Within HSE06+SOC, p-type transport in rutile tin dioxide in P4_2/mnm is found to have a Seebeck coefficient S at T = 900 K and doping concentration 1e+18 cm⁻³ of 712 μV K⁻¹, a Seebeck coefficient S at T = 900 K and doping concentration 1e+19 cm⁻³ of 514 μV K⁻¹, a Seebeck coefficient S at T = 900 K and doping concentration 1e+20 cm⁻³ of 320 μV K⁻¹ and a Seebeck coefficient S at T = 900 K and doping concentration 1e+21 cm⁻³ of 159 μV K⁻¹.
The 119Sn Mössbauer spectrum of rhombohedral Ca2Au9Sn in R-3m was studied in r2SCAN, where its chemical isomer shift of tin relative to SnO2 or CaSnO3 equals 3.21 mm/s, its Sn quadrupole splitting equals 0.84 mm/s, its Vzz(Sn) equals -10.1 ×10²¹ V/m² and its asymmetry parameter of the electric field gradient at Sn equals 0.00.
Within r2SCAN, Sc2CoIn in P4/mmm is found to have a Drude plasma energy ħΩ_p of 4.03 eV, an rms band velocity at the Fermi level of 5.21 ×10⁵ m/s, a ρλ of 16.9 ×10⁻¹⁶ Ω m², a minimum plasma frequency of 3.15 eV, a maximum plasma frequency of 4.40 eV and a product of resistivity and electron mean free path along the most favourable axis of 14.0 ×10⁻¹⁶ Ω m².
Within PBEsol, orthorhombic ZrWSi in Fmmm is found to have a bulk modulus K of 198 GPa.
tetragonal VRuAg2 in P4/nmm was studied in r2SCAN, where its magnetization M equals 0.00 μ_B/atom.
Within r2SCAN, MgFe6Ge4 in R-3m is found to have an iron 3d density of states at the Fermi energy per eV per iron atom of 0.44, a germanium 4s density of states at the Fermi energy per eV per germanium atom of 0.044 and a germanium 4p density of states at the Fermi energy per eV per germanium atom of 0.19.
stibioclaudetite (SbAsO3) was studied in r2SCAN+rVV10, where its computed Eg^dir (with SOC) equals 3.84 eV.
monoclinic Sr3OSe2 in C2/c was studied in r2SCAN+rVV10, where its mean Sr Bader volume equals 19.7 Å^3, its mean O Bader volume equals 18.6 Å^3 and its mean Se Bader volume equals 43.4 Å^3.
tetragonal NiMnTaO6 in P4_2nm was studied in HSE06, where its computed min. direct gap equals 1.48 eV.
tetragonal MgGa2Se4 (magnesium gallium selenide) in P-42m was studied in HSE06, where its heat of formation equals -0.91 eV atom⁻¹.
Within r2SCAN, tetragonal TiIr4Al3 in I4/mmm is found to have a modulus of rigidity (G) of 121 GPa, a Young's modulus of 312 GPa, a Poisson ratio (ν) of 0.29, a density of 13.4 g/cm³, a modulus of hydrostatic compression of 249 GPa and an elastic anisotropy (universal index) of 0.45.
Within r2SCAN, Ba4Pt3O9 in P1 is found to have a heat of formation of -1.93 eV atom⁻¹.
CB electrons in rhombohedral CaCu4As2 in R-3m was studied in HSE06+SOC, where its (S²σ/τ)_max at T = 300 K equals 2.6 ×10¹⁰ W/(m K² s), its (S²σ/τ)_max at T = 600 K equals 7.7 ×10¹⁰ W/(m K² s) and its (S²σ/τ)_max at T = 900 K equals 12 ×10¹⁰ W/(m K² s).
tetragonal SrHfIr2Al in I-4m2 was studied in r2SCAN, where its modulus of rigidity (G) equals 40.8 GPa, its Young's modulus equals 110 GPa, its Poisson ratio (ν) equals 0.35, its density equals 10.8 g/cm³, its modulus of hydrostatic compression equals 123 GPa and its elastic anisotropy (universal index) equals 0.30.
Within r2SCAN, monoclinic Ti4NSe5 in C2/m is found to have an electron occupation of the 3d subshell per titanium atom of 2.6, an occupied Ti 3d band centre relative to EF of -2.51 eV, an electron occupation of the 2p subshell per nitrogen atom of 4.2, an occupied N 2p band centre relative to EF of -5.11 eV, an electron occupation of the 4p subshell per selenium atom of 4.4 and an occupied Se 4p band centre relative to EF of -3.08 eV.
Within r2SCAN, hexagonal BaAg2 in P6/mmm is found to have a second-order elastic constant C11 of 69.4 GPa, a second-order elastic constant C12 of 38.2 GPa, a second-order elastic constant C13 of 24.2 GPa, a second-order elastic constant C33 of 39.7 GPa and a second-order elastic constant C44 of 18.6 GPa.
monoclinic Gd2MoO6 in C2/c was studied in r2SCAN+U, where its heat of formation equals -3.12 eV atom⁻¹.
cubic CsInF3 in Fm-3m was studied in an optimally tuned hybrid with spin-orbit coupling, where its computed energy band gap equals 5.83 eV.
orthorhombic SrCo2GaN in Cmcm was studied in r2SCAN, where its Vzz(Sr) equals -4.63 ×10²¹ V/m², its asymmetry parameter of the electric field gradient at Sr equals 0.16, its absolute value of the nuclear quadrupole coupling constant of strontium equals 34.1 MHz, its highest Sr NQR frequency equals 5.67 MHz, its Vzz(Co) equals 4.56 ×10²¹ V/m² and its asymmetry parameter of the electric field gradient at Co equals 0.64.
tetragonal La2Ni3ZnGa4 in P-4m2 was studied in r2SCAN, where its modulus of rigidity (G) equals 24.4 GPa, its Young's modulus equals 67.7 GPa, its Poisson ratio (ν) equals 0.39, its density equals 7.41 g/cm³, its modulus of hydrostatic compression equals 100 GPa and its elastic anisotropy (universal index) equals 3.0.
SrCaYRuO6 in Pc was studied in r2SCAN, where its computed energy band gap equals 1.51 eV.
Within r2SCAN+rVV10, monoclinic Sr3Hg2Sb4 in C2/m is found to have a real permittivity ε′ at 633 nm of 16 and an imaginary part of the dielectric function at 633 nm of 15.
Within HSE06, triclinic Sn2Se3S(-111) in P-1 (outermost layer 2 Se, subsurface 2 Sn, from the bulk band edges) is found to have a surface ionization potential (IP) of 6.49 eV.
cubic CaGaF6 in Fm-3m was studied in r2SCAN (remark: metallic, and in good metals electrons carry most of the heat), where its Pugh's ratio B/G equals 4.01, its P-wave velocity VP equals 5.51 km s⁻¹, its shear-wave speed cs equals 2.38 km s⁻¹, its mean sound speed equals 2.69 km s⁻¹, its θD equals 308 K and its lower limit of lattice thermal conductivity equals 0.85 W/m·K.